Calculated properties

| Compound | Symmetry | Case | Theory | Formation energy at the VBM for charge state +1 [eV] | Formation energy at the VBM for charge state 0 [eV] |
|---|---|---|---|---|---|
| KBiS2 | R-3m | Ba on K's site, in the growth that favours it most | r2SCAN+rVV10 with HSE06 band edges | -1.29 | 0.84 |